Computed values

SnGe2S6 (Fdd2) by RS-DDH -> calculated band gap 4.0 eV